Calculated properties

Compound; Space group; Method; Remark; Result
Ga2AlSb3; I-4m2; LDA; -; unit-cell volume (Z = 2) 335.9 Å³
Sc3RuAg2; P4/mmm; HSEsol; -; unit-cell volume (Z = 1) 109.7 Å³
GaAlP2; P-4m2; PBE; -; "unit-cell volume 83.49 Å³; number of formula units Z 1"
Rb3AuSn4; Pmmn; r2SCAN; -; "unit-cell volume 636.2 Å³; number of formula units Z 2"
LaGd3O6; P3m1; PBE; -; "unit-cell volume 150.0 Å³; number of atoms in the cell 10; volume per atom 15.00 Å³"
BaCaZnAs2; Cmc21; PET-OMat-S (machine-learned potential); -; "unit-cell volume 547.1 Å³; number of formula units Z 4; volume per atom 27.36 Å³"
Re2Al; I4/mmm; MACE-MPA-0 (machine-learned potential); -; unit-cell volume (6 atoms) 85.61 Å³
yttrium dialuminide (YAl2); Fd-3m; r2SCANh; -; unit-cell volume (24 atoms) 483.6 Å³
Ga2AsBi; P3m1; LDA; -; unit-cell volume (4 atoms) 107.0 Å³
MoRu2Ni; P4/mmm; LAK; -; "unit-cell volume 55.21 Å³; number of atoms in the cell 4"
BiMnO2S; P4mm; MACE-MPA-0 (machine-learned potential); doubtful: it relaxed to a cell whose proportions differ from the given one's by over 8%; unit-cell volume (5 atoms) 81.83 Å³
Sc5Se6; C2/m; r2SCAN+rVV10; -; "unit-cell volume 473.2 Å³; number of atoms in the cell 22; volume per atom 21.51 Å³"
D88 Zr5Si3; -; HSEsol; -; "unit-cell volume (16 atoms) 299.5 Å³; volume per atom 18.72 Å³"
Y5LuRu4Ni2; I4/mmm; r2SCAN; -; "unit-cell volume 460.0 Å³; number of formula units Z 2"
ordered Ba0.75Sr0.25; Cmmm; r2SCAN+SOC; -; unit-cell volume (8 atoms) 501.7 Å³
Sr3Ga2O6; I4/mmm; HSE06; -; unit-cell volume (Z = 2) 300.3 Å³
NpO2; Fm-3m; rVV10+U; -; "unit-cell volume 167.9 Å³; number of formula units Z 4"
YMnCoC2; I-4m2; r2SCAN; -; unit-cell volume (Z = 2) 114.3 Å³
CoAuSn8; C222; WC; -; unit-cell volume (Z = 2) 473.1 Å³
ferrous molybdate (FeMoO4); P-1; r2SCAN+U; -; "unit-cell volume 134.5 Å³; number of formula units Z 2"
La3Se2S; Immm; r2SCAN+rVV10; -; "unit-cell volume (Z = 2) 325.7 Å³; volume per atom 27.14 Å³"
MoIn15As16; Fmm2; HSEsol; -; "unit-cell volume 3521 Å³; number of formula units Z 4"
TiMoVO6; P-31c; PBEsol; -; "unit-cell volume 182.8 Å³; number of formula units Z 2"
Rb2InCrBr6; Fm-3m; r2SCAN+U+rVV10; -; "unit-cell volume 1300 Å³; number of atoms in the cell 40; volume per atom 32.51 Å³"
ZrTaC2; P-6m2; r2SCAN; -; "unit-cell volume 47.83 Å³; number of formula units Z 1"
Sr3In4O9; R32; PBEsol; -; unit-cell volume (hexagonal axes, 48 atoms) 699.7 Å³
Mn3Co2PtNi2; Fmmm; HSE06; doubtful: the cell isn't fully relaxed; "unit-cell volume (Z = 4) 431.3 Å³; volume per atom 13.48 Å³"
Cr3AlB4; Pmmm; LDA; -; "unit-cell volume (Z = 1) 66.19 Å³; volume per atom 8.273 Å³"
FrTaCl6; R-3; HSEsol; -; "unit-cell volume (hexagonal axes) 732.5 Å³; number of formula units Z 3"
V3Co; Pm-3n; r2SCAN; -; unit-cell volume (8 atoms) 98.32 Å³
Fe5O7F3; Pmn21; r2SCAN+U; -; "unit-cell volume 317.7 Å³; number of atoms in the cell 30"
Mn4PdAu; P4/mmm; r2SCAN; -; "unit-cell volume (6 atoms) 91.32 Å³; volume per atom 15.22 Å³"